We ran r2SCAN+rVV10 shifted to the HSE06 gap on triclinic C$_{16}$H$_{20}$N$_2$O$_8$ (P-1) and found that its long-wavelength refractive index is 1.95, its high-frequency relative permittivity is 3.79, its real refractive index (589 nm) is 2.20, its static electronic birefringence is 0.881, its 589 nm birefringence is 1.398 and its lowest photon energy with direct absorption coefficient α$_{dir}$ ≥ 1 μm⁻¹ is 2.84 eV.

When monoclinic Na$_2$LiY$_3$Se$_6$ (C2/m) is calculated with r2SCAN+rVV10, the theoretical E$_{gap}$ is 2.16 eV.

We ran DFT-r2SCAN on rhombohedral Hf$_2$NbN$_2$ (R3m) and found that its bulk resistivity at room temperature is 60.6 uOhm cm.

When tetragonal Sr$_2$Cu$_4$BiSb$_3$ (P-4m2) is calculated with DFT-r2SCAN, the abs(C$_Q$) for Bi is 651 MHz and the highest zero-field quadrupole resonance frequency of the Bi nuclei is 108 MHz.

When N on O's site next to a vacancy of O in cubic Sc2O3 (Ia-3) is calculated with DFT-r2SCAN (remark: at or just beyond a band edge in HSE06), the (-/2-) level relative to the valence band maximum is 4.78 eV.

When triclinic Tl$_2$SiSe$_3$ (P-1) is calculated with r2SCAN+rVV10, the energy above the convex hull is 0.0 meV/atom, the cohesive energy of the solid is 3.49 eV atom⁻¹, the calculated density is 6.53 g/cm³ and the energy of formation including the spin-orbit interaction is -0.500 eV atom⁻¹. Experiment gives Tl2SiSe3 (P-1) a density of 6.49 g/cm³ (triclinic, X-ray density).

When FeRh12B6 (Im-3) is calculated with DFT-r2SCAN, the magnetic moment at the Fe site is 3.55 Bohr magnetons and the magnetic moment at the Rh site is 0.33 Bohr magnetons.

When monoclinic BaCeNiSe$_4$ (P2$_1$/m) is calculated with r2SCAN+rVV10, the ρ × λ (worst axis) is 773 ×10⁻¹⁶ Ω m².

When trigonal TbAl$_3$Cl$_{12}$ (P3$_1$12) is calculated with r2SCAN+rVV10, the bulk modulus B is 8 GPa.

When orthorhombic CsCu$_2$I$_3$ (Cmcm) is calculated with DFT-r2SCAN, the heat of formation is -0.73 eV atom⁻¹.

We ran r2SCAN+rVV10 on Na3CeBi3Se8 (R-3m) and found that its principal EFG component V$_{zz}$ at the Bi site is -4.22 ×10²¹ V/m², its quadrupole asymmetry parameter for bismuth is 0.71, its abs(C$_Q$) for Bi is 43.0 MHz and its highest zero-field quadrupole resonance frequency of the Bi nuclei is 6.87 MHz.

We ran DFT-r2SCAN on monoclinic Pd$_6$PtCu$_5$ (P2/m) and found that its Re(ε) at 633 nm is -12 and its imaginary part of the dielectric constant at a wavelength of 633 nm is 18.

When monoclinic Rb$_3$NaAg$_2$As$_2$ (Pm) is calculated with r2SCAN+rVV10, the Ag–As nearest-neighbor distance is 2.53 Å, the Na–As nearest-neighbor distance is 3.12 Å, the Rb–As nearest-neighbor distance is 3.39 Å and the Rb–Na nearest-neighbor distance is 3.49 Å.

When AlNb4 (C2/m) is calculated with DFT-r2SCAN (remark: without LO-TO splitting), the maximum zone-center phonon frequency (no LO-TO splitting) is 280 1/cm.

When tetragonal Na$_2$LiInI$_4$ (I4/mmm) is calculated with SCAN, the average electron effective mass is 0.25 m_e.

When the cubic LiCdSb (211) surface (F-43m) is calculated with DFT-r2SCAN, the specific surface energy is 0.54 J/m^2.